First-principles data

formula, symmetry, method, result
trigonal Hg2Zn2S3Te, P3m1, DFT-PBEsol, cell volume V (8 atoms) 193.2 Å³
monoclinic Ti2CrMnO8, Cm, PET-OMat-S (machine-learned potential), volume of the unit cell 284.1 Å³; number of formula units Z 2
tetragonal Zr5Ni2Ag, P-4m2, DFT-r2SCAN, unit cell volume (8 atoms) 149.7 Å³
HfRhCoGa, F-43m, DFT-PBEsol, unit-cell volume (16 atoms) 227.1 Å³